First-principles data

## Cd2ZnSe3 (Imm2)
r2SCAN+rVV10 shifted to the HSE06 gap results
calculated onset above band gap: 0.06 eV
onset of direct absorption at 10 per μm: 3.10 eV
direct absorption at 589 nm: 4.3 per μm
efficiency of an ideal solar cell 0.5 μm thick by direct absorption: 26.4 %